## In<sub>2</sub>Te<sub>2</sub>Se (Cc), V<sub>Te</sub> defect, 4a site at (0.15, 0.28, 0.9)
DD-RSH-CAM results
remark: further charges may be stable
transition level (0/+2) above E<sub>v</sub>: 0.63 eV
transition level (0/+2) below E<sub>c</sub>: 1.31 eV
transition level (-2/0) above E<sub>v</sub>: 1.41 eV
transition level (-2/0) below E<sub>c</sub>: 0.53 eV

## GeSiS3 (P21/c), As on Ge's site
r²SCAN+rVV10 with HSE06 band edges results
donor level (0/+1) above E<sub>v</sub>: 1.57 eV
donor level (0/+1) below E<sub>c</sub>: 1.33 eV
acceptor level (-1/0) above E<sub>v</sub>: 1.64 eV
acceptor level (-1/0) below E<sub>c</sub>: 1.26 eV